DFT results

tetragonal Bi₂NdO₄Br (P4/mmm, tetragonal), at 600 K
functional: DFT (r2SCAN)
cubic-to-harmonic force ratio in percent at classical thermal displacements: 22
100 × τ_4ph⁻¹/τ_total⁻¹ for heat-carrying modes: 20
wave-like tunneling share of κ_L in percent: 11